Crystal & Symmetry & Case & Theory & Result \\
\hline
Si$_{2}$Te$_{3}$ (silicon sesquitelluride) & P-31m & 600 K & r²SCAN+rVV10 & median group velocity v$_{g}$ of the heat carriers in the direction of maximum thermal conductivity 1.7 km/s; median τ of heat-carrying phonons along the κ$_{max}$ direction 8.7 ps \\
Sr$_{3}$SbN & P6$_{3}$/mmc & 300 K & r²SCAN+rVV10 & v$_{median}$ of heat carriers along the axis of smallest κ 1.7 km/s; median lifetime of phonons carrying heat along the worst-conducting direction 7.8 ps \\
SrPt(BO$_{3}$)$_{2}$ & R-3 & 300 K & DFT (r2SCAN) & median group velocity v$_{g}$ of the heat carriers in the direction of maximum thermal conductivity 2.5 km/s; median τ of heat-carrying phonons along the κ$_{max}$ direction 15 ps \\
SrMgO2 & Pnma & at 300 K & DFT (r2SCAN) & median group velocity v$_{g}$ of the heat carriers in the direction of maximum thermal conductivity 2.5 km/s; median τ of heat-carrying phonons along the κ$_{max}$ direction 3.8 ps \\
Sn5O6 & P21/c & at 300 K & r²SCAN+rVV10 & v$_{median}$ of heat carriers along the axis of smallest κ 1.4 km/s; median lifetime of phonons carrying heat along the worst-conducting direction 61 ps \\
α-quartz-type beryllium difluoride & - & 300 K & DFT (r2SCAN) & median group speed of heat-conducting phonon modes 2.6 km/s \\
Sr$_{2}$GaSbSe$_{5}$ & Cmc2$_{1}$ & 300 K & r²SCAN+rVV10 & median group velocity v$_{g}$ of the heat carriers in the direction of maximum thermal conductivity 1.4 km/s; median τ of heat-carrying phonons along the κ$_{max}$ direction 5.0 ps \\
YBi$_{2}$O$_{4}$Cl & P4/mmm & 600 K & DFT (r2SCAN) & median group velocity v$_{g}$ of the heat carriers in the direction of maximum thermal conductivity 2.1 km/s; median τ of heat-carrying phonons along the κ$_{max}$ direction 5.1 ps \\